DFT results

Q: What does DFT (r2SCAN) give for Lu4C3 (I-43d)?
A: The atomic volume is 15.7 Å³/atom.